Calculations on Ni$_{14}$FeAs (No. 123) with r²SCAN yield an energy above the convex hull of 42 meV per atom, a cohesive energy per atom of 4.58 eV atom⁻¹, a density of states at the Fermi energy of 1.19 per eV per atom, a bare electronic specific heat coefficient γ of 45.0 mJ/(mol K²) and a calculated density of 9.17 g/cm³. With r²SCAN, we obtain for Al$_{4}$Sc$_{2}$Ba$_{6}$O$_{15}$ (No. 13) a S$_{vib}$(50 K) of 51 J/(mol K), a S$_{vib}$(100 K) of 176 J/(mol K), a S$_{vib}$(200 K) of 416 J/(mol K), a S$_{vib}$(298 K) of 610 J/(mol K), a S$_{vib}$(600 K) of 1018 J/(mol K) and a S$_{vib}$(1000 K) of 1345 J/(mol K). With r²SCAN+rVV10, we obtain for amorphous Si$_{0.82}$N$_{0.18}$ (density 2.577 g/cm³) (remark: a learned potential made the glass) a phonon entropy S$_{ph}$ (T = 300 K) of 2.09 k_B per atom and a zero-point energy (ZPE) of 73.6 meV per atom. Calculations on La$_{2}$AsO$_{2}$ (No. 139) with r²SCAN yield an energy above the convex hull of 73 meV per atom, a cohesive energy per atom of 6.19 eV atom⁻¹, a density of states at the Fermi energy of 0.21 per eV per atom, a bare electronic specific heat coefficient γ of 2.55 mJ/(mol K²) and a calculated density of 5.94 g/cm³. Calculations on RhV$_{2}$Ta (No. 40) with r²SCAN yield an energy above the convex hull of 38 meV per atom, a cohesive energy per atom of 6.01 eV atom⁻¹, a density of states at the Fermi energy of 0.51 per eV per atom, a bare electronic specific heat coefficient γ of 4.80 mJ/(mol K²), a calculated density of 10.94 g/cm³ and a formation enthalpy with spin-orbit coupling of -0.333 eV atom⁻¹. With PBEsol+DMFT, we obtain for V$_{3}$Se (No. 121) an electronic specific-heat coefficient γ of 15.788 mJ/(mol K²). With r²SCAN, we obtain for PdErGe (No. 44) an energy above the convex hull of 0.0 meV per atom, a density of states at the Fermi energy of 0.35 per eV per atom, a bare electronic specific heat coefficient γ of 2.46 mJ/(mol K²) and a calculated density of 10.14 g/cm³. With r²SCAN, we obtain for Pd$_{2}$LaLiGe$_{2}$ (No. 164) an energy above the convex hull of 0.0 meV per atom, a cohesive energy per atom of 4.40 eV atom⁻¹, a density of states at the Fermi energy of 0.41 per eV per atom, a bare electronic specific heat coefficient γ of 5.76 mJ/(mol K²) and a calculated density of 7.47 g/cm³. With r²SCAN+rVV10, we obtain for CuRhBa$_{2}$ (No. 160) an energy above the convex hull of 0.0 meV per atom, a cohesive energy per atom of 3.77 eV atom⁻¹, a density of states at the Fermi energy of 0.33 per eV per atom, a bare electronic specific heat coefficient γ of 3.16 mJ/(mol K²) and a calculated density of 5.31 g/cm³. With r²SCAN, we obtain for Pt8InGa2 (C2/m) an energy above the convex hull of 80 meV per atom, a cohesive energy per atom of 5.28 eV atom⁻¹, a density of states at the Fermi energy of 0.57 per eV per atom, a bare electronic specific heat coefficient γ of 14.7 mJ/(mol K²), a calculated density of 17.57 g/cm³ and a formation enthalpy with spin-orbit coupling of -0.377 eV atom⁻¹. Calculations on GaInCu (No. 129) with r²SCAN yield an energy above the convex hull of 29 meV per atom, a cohesive energy per atom of 3.10 eV atom⁻¹, a density of states at the Fermi energy of 0.31 per eV per atom, a bare electronic specific heat coefficient γ of 2.16 mJ/(mol K²) and a calculated density of 7.48 g/cm³. Calculations on Au$_{4}$Ni (No. 139) with PBEsol+DMFT yield an electronic specific-heat coefficient γ of 9.035 mJ/(mol K²). Calculations on VWNb$_{2}$S$_{8}$ (No. 25) with PBEsol+DMFT yield an electronic specific-heat coefficient γ of 29.77 mJ/(mol K²). Calculations on Sn$_{6}$Co$_{4}$Gd (No. 121) with r²SCAN+DMFT at 600 K with a fixed double counting yield a share of the density of states projected onto magnetic ions at the poorer gap edge in dynamical mean-field theory (0 if there is no gap or a wide band sets it) of 0.00 % and an electronic heat capacity coefficient by DMFT of 22.9 mJ/(mol K²). With PBEsol+DMFT, we obtain for Mn2CoN (P-6m2) (on the lattice of Mn2IrN) an electronic specific-heat coefficient γ of 43.96 mJ/(mol K²). Calculations on PdRhNiTi (No. 47) with r²SCAN yield an energy above the convex hull of 26 meV per atom, a cohesive energy per atom of 5.30 eV atom⁻¹, a density of states at the Fermi energy of 0.48 per eV per atom, a bare electronic specific heat coefficient γ of 4.52 mJ/(mol K²) and a calculated density of 9.76 g/cm³. Calculations on Al$_{4}$ZnAg$_{8}$ (No. 12) with r²SCAN yield an energy above the convex hull of 29 meV per atom, a cohesive energy per atom of 3.01 eV atom⁻¹, a density of states at the Fermi energy of 0.26 per eV per atom, a bare electronic specific heat coefficient γ of 7.9 mJ/(mol K²) and a calculated density of 8.13 g/cm³. With PBEsol, we obtain for Al$_{6}$CoLa (No. 123) a lowest optical phonon frequency at Γ (imaginary shown as negative) of 87.04 cm-1, a directionally averaged linear coefficient of thermal expansion (CTE) at 300 K of 10.99 ppm/K, a Gruneisen gamma at 300 K of 1.472, a constant-pressure heat capacity at 300 K of 183.12 J/(mol K) and an absolute entropy at 298.15 K of 213.60 J/(mol K). Calculations on CuNi$_{2}$W (No. 123) with r²SCAN yield an energy above the convex hull of 93 meV per atom, a cohesive energy per atom of 5.24 eV atom⁻¹, a density of states at the Fermi energy of 0.52 per eV per atom, a bare electronic specific heat coefficient γ of 4.88 mJ/(mol K²), a calculated density of 12.61 g/cm³ and a formation enthalpy with spin-orbit coupling of 0.054 eV atom⁻¹. Calculations on Zn$_{3}$Ir$_{2}$ (No. 12) with r²SCAN yield an energy above the convex hull of 92 meV per atom, a cohesive energy per atom of 3.91 eV atom⁻¹, a density of states at the Fermi energy of 0.42 per eV per atom, a bare electronic specific heat coefficient γ of 5.00 mJ/(mol K²), a calculated density of 13.88 g/cm³ and a formation enthalpy with spin-orbit coupling of -0.177 eV atom⁻¹. With PBEsol+DMFT, we obtain for Co$_{5}$Si$_{3}$ (No. 65) an electronic specific-heat coefficient γ of 21.304 mJ/(mol K²). Calculations on ZnIrRhY$_{2}$ (No. 44) with r²SCAN yield an energy above the convex hull of 0.0 meV per atom, a cohesive energy per atom of 5.29 eV atom⁻¹, a density of states at the Fermi energy of 0.48 per eV per atom, a bare electronic specific heat coefficient γ of 5.65 mJ/(mol K²), a calculated density of 9.01 g/cm³ and a formation enthalpy with spin-orbit coupling of -0.823 eV atom⁻¹. Calculations on Ti5Be2B8 (Amm2) (element: Ti) with r²SCAN, harmonic, at constant volume yield a C$_{V}$(298 K) from r2SCAN harmonic phonons of 226 J/(mol K). Calculations on BiNi$_{2}$Sc$_{2}$ (No. 127) with r²SCAN yield an energy above the convex hull of 145 meV per atom, a cohesive energy per atom of 4.42 eV atom⁻¹, a density of states at the Fermi energy of 0.66 per eV per atom, a bare electronic specific heat coefficient γ of 7.75 mJ/(mol K²), a calculated density of 7.86 g/cm³ and a formation enthalpy with spin-orbit coupling of -0.462 eV atom⁻¹.